Compound	Symmetry	System	Method	Result
Ba3Nb6Si4O26	P-62m	-	r2SCAN shifted to the HSE06 gap	refractive index at 589 nm (E ⊥ c) 2.02; index of refraction for c-polarized light (589 nm) 2.16
Ba1 Sr3 Zn2	P4mm	+1% [001] uniaxial strain	DFT (PBEsol)	N(E) within ~0.2 eV of E_F 0.814 states/eV per atom; elastic strain energy 0.378 meV/atom; axial stress under uniaxial loading (tensile positive) 0.305 GPa
AlAsO4	Cmmm	-	r2SCAN meta-GGA	phonon cutoff frequency 928 cm-1; highest long-wavelength LO phonon frequency ω_LO 928 cm-1; phonon band center 489 cm-1; Debye temperature from the mean phonon frequency 939 K; widest gap in the phonon density of states 0 cm-1; vibrational zero-point energy 91.0 meV/atom
cubic ZnS(100) on a SrBi2Ta2O9(100) substrate	-	-	r2SCAN+rVV10 with HSE06 band edges	VBO (ZnS relative to SrBi2Ta2O9) 1.39 eV; CBO (ZnS relative to SrBi2Ta2O9) 1.06 eV
Al4 Ga3 Zn2	C2/m	-	r2SCAN meta-GGA	hyperbolic bandwidth 0.00 eV; mean imaginary part of the interband dielectric function from 800 to 2500 nm 67
LiClO4·3H2O	P63mc	-	r2SCAN+rVV10	G 15 GPa; elastic modulus 37 GPa
C8H8N2S2	P21/c	-	r2SCAN+rVV10	number of 3p electrons per sulfur atom in filled states 4.4; normalized first moment of the occupied S 3p projected density of states about the VBM -1.39 eV
Au1 Cu1 Pt1 Sc1	Pmmm	ε_biax = +2.25% in the (001) plane	r2SCAN meta-GGA	V/N 16.2 Å³ per atom
Bi2 S1 Se2	C2/m	-	evGW0@r2SCAN	theoretical minimum direct energy gap 1.559 eV
Mn1 Ni2 Rh1	P4/mmm	-	r2SCAN+SOC	total spin magnetisation (μ₀M_spin) 1.28 T
Ag1 Cu2 Se4 Ta1	P-42m	-	HSE06 hybrid DFT	theoretical band gap 2.32 eV
Hf1 S1 Se7 Sn3	P3m1	ε_biax = -2.4% in the (0001) plane	B3LYP	theoretical minimum direct energy gap 1.993 eV